{"formula": "vacancy-ordered double perovskite TiCs2Br6", "xc": "rev-vdW-DF2", "energy of decomposition with release of solid Br [eV per Br atom]": 1.37}